With r2SCAN meta-GGA, we obtain for the (10-1) surface of Ca2MgMoO6 [P21/c] (ending in O over O, from the bulk band edges) a surface ionisation energy of 7.1 eV.

With r2SCAN meta-GGA, we obtain for the (001) surface plane of Cs2CrO4 [Pnma] (Cs-terminated, with 2 O beneath, from the bulk band edges) a surface ionisation energy of 5.5 eV.

With r2SCAN meta-GGA, we obtain for the V_Hf⁰ defect (site 3 of 3) in a sheet of ordered Hf0.75Zr0.25S0.5Se1.5 (cell size N_atoms = 36) an ionisation energy of 6.2 eV.

Calculations on the (01-1) surface plane of Ba2UO2(PO4)2 [P-1] (O-terminated, with 2 O beneath, from the bulk band edges) with HSE06 hybrid DFT yield a surface ionisation energy of 7.7 eV.